formula & space group & theory & conventional cell volume [Å³] & number of formula units Z \\
\hline
TiW & Pm-3m & r²SCAN & 31.70 & 1 \\